- Al₇Cr (Fm3̄m, no. 225): r2SCAN meta-GGA net magnetic moment 3.49 μB per formula unit
- BaO₄ (P6₃/mmc, no. 194): r2SCAN+rVV10 net magnetic moment 2.0 μB per formula unit